Q: What does r2SCAN+rVV10 give for amorphous Ga39Ta33Hf28 oxide (remark: a learned potential made the glass)?
A: The mean Born charge (Ga) is 3.16 e, the mean Born charge (Hf) is 4.97 e, the mean Born charge (O) is -2.28 e and the mean Born charge (Ta) is 5.71 e.

Task: estimate the hybrid DFT (HSE06) result for NaSrP3O9 [P-1].
Answer: calculated least direct gap 7.53 eV and calculated band gap with spin-orbit coupling 7.50 eV

Q: What does r2SCAN with HSE06 band edges give for a NbSi2/α-Ga2O3 (0001) stack (remark: this method failed its lab check)?
A: The electron barrier is 1.41 eV and the hole barrier is 3.22 eV.

Q: What does MACE-MPA-0 (machine-learned potential) give for ordered ZnS0.5Se0.5 [I-42d, no. 122] (+1% biaxial strain in the (110) plane)?
A: The volume is 22.2 Å³/atom.

Q: What does DFT (r2SCAN) give for SrSiS3 [C2/m, no. 12]?
A: The elastic constant (C44) is 21.6 GPa, the elastic constant (C55) is 22.9 GPa, the elastic constant (C66) is 16.1 GPa, the elastic constant (C15) is 9.0 GPa, the elastic constant (C25) is -1.1 GPa and the elastic constant (C35) is 12.0 GPa.

Q: What does hybrid DFT (HSE06) give for the (001) surface of UWC2 [Pnma, no. 62] (5.5 Å film)?
A: The density of states within about 0.2 eV of the Fermi level is 0.355 states/eV per atom.

Q: What does DFT (r2SCAN) give for Fe5Ni [Cmmm, no. 65]?
A: The volume is 11.6 Å³/atom.

Task: estimate the DFT (r2SCAN) result for Ba2ThHfO6 [I4/m, no. 87].
Answer: electron density of states mass 1.9 m_e, effective density of conduction states at 300 K 6.6e+19 per cm³, distance to the next conduction band 0.00 eV, hole mass 1.2 m_e, hole density of states mass 9.3 m_e and effective density of valence states at 300 K 7.2e+20 per cm³

Q: What does HSE06, on the structure from r2SCAN give for Gd3Al5O12 [Ia-3d, no. 230]?
A: The electronic permittivity in HSE06 is 3.39.

Task: estimate the r2SCAN+rVV10 result for K3DyAs2S8 [C2/c, no. 15].
Answer: electrons per atom (filled shells, S 3p) 4.7 and band centre from the valence band top (filled shells, S 3p) -1.95 eV

Q: What does DFT (r2SCAN) give for TlYIn2O6 [R3, no. 146]?
A: The hole mass (in the ab plane) is 3.5 m_e and the hole mass (along c) is 2.9 m_e.

Task: estimate the DFT (r2SCAN) result for the (20-1) surface of NiPt3B2 [C2/m] (ending in Pt over PtB).
Answer: work function 5.16 eV

Task: estimate the HISS result for MnAl [P4/mmm] (at 10 GPa) (remark: doubtful).
Answer: lowest optical phonon at the zone centre (negative if imaginary) 322.1 cm⁻¹

Task: estimate the DFT (r2SCAN) result for the (001) surface of Nd5Ga3 [I4/mcm, no. 140] (2 Nd termination above NdGa2).
Answer: work function 3.08 eV

Task: estimate the DFT (r2SCAN) result for the (110) surface of YIrGe [Pnma, no. 62] (7.2 Å film).
Answer: work function 3.82 eV

Task: estimate the r2SCAN with HSE06's shift result for amorphous Si62N20C18 at 2.272 g/cm³ (remark: a learned potential made the glass; this method failed a lab check: refractive index).
Answer: refractive index at 633 nm 3.023